First-principles data

| crystal | space group | theory | result |
|---|---|---|---|
| KAs4O6Cl | P6/mmm | LDA | cell volume 200.8 Å³; number of atoms in the cell 12; volume per atom 16.73 Å³ |
| NpAuSn | F-43m | r²SCAN+rVV10 | cell volume (Z = 4) 313.2 Å³; volume per atom 26.10 Å³ |
| NaInTe₂O₈ | P2/c | r2SCAN | cell volume (24 atoms) 299.0 Å³ |
| Al2PAs | R-3m | revTPSS | cell volume (hexagonal axes, 24 atoms) 408.7 Å³ |
| wüstite (iron(II) oxide) | - | CHGNet 0.3.0 (machine-learned potential) | cell volume (Z = 4) 84.84 Å³; volume per atom 10.61 Å³ |
| Al₂Cu | I4₁/amd | MACE-MPA-0 (machine-learned potential) | cell volume (Z = 4) 181.0 Å³ |
| InGeS₃ | P3̄1m | rVV10 | cell volume (10 atoms) 231.8 Å³ |
| In₄SbAs₃ | P4̄3m | PBE+D3 | cell volume (8 atoms) 246.9 Å³ |